First-principles data

Au2BiPPb [Amm2] by PBE => conventional cell volume 577.1 Å³, number of formula units Z 4
AgCu3Sr4 [Pmm2] by PBEsol => conventional cell volume 223.2 Å³, number of formula units Z 1
Cs2PtI2Br2 [Pmm2] by LAK => conventional cell volume 326.5 Å³, number of formula units Z 1
Nd3Ni13B2 [P6/mmm] by MS2 => conventional cell volume (Z = 1) 229.5 Å³
Cr2O6Ti [P-31m] by PBEsol => conventional cell volume 85.40 Å³, number of formula units Z 1
C2NNbTa2 [P63/mmc] by r2SCAN => conventional cell volume 132.4 Å³, number of atoms in the cell 12, volume per atom 11.03 Å³
hexagonal Na3Sb [P63/mmc] by optB86b-vdW => conventional cell volume (8 atoms) 232.6 Å³, volume per atom 29.08 Å³
ψ-Au3In2 by r2SCAN => conventional cell volume 106.4 Å³, number of atoms in the cell 5
AlLa2Rh2 [C2/c] by r2SCAN => conventional cell volume (Z = 4) 445.2 Å³
Cs2Se3Zr [Cmcm] by r2SCAN => conventional cell volume 912.3 Å³, number of atoms in the cell 24
GePSbZn [Cm] by HSE06 => conventional cell volume 195.0 Å³, number of formula units Z 2
AlB2N3 [Cmc21] by r2SCAN => conventional cell volume 173.5 Å³, number of atoms in the cell 24
GePt2SnTi2 [R3m] by rev-vdW-DF2 => conventional cell volume (hexagonal axes) 343.2 Å³, number of formula units Z 3
Y3Ni4P4 [Immm] by r2SCAN => conventional cell volume 339.7 Å³, number of formula units Z 2
Sb2Zr [I4/mcm] by MACE-MPA-0 (machine-learned potential) => conventional cell volume 294.0 Å³, number of atoms in the cell 12
Ba2LuO6Ta [P21/c] by r2SCAN => conventional cell volume (20 atoms) 297.6 Å³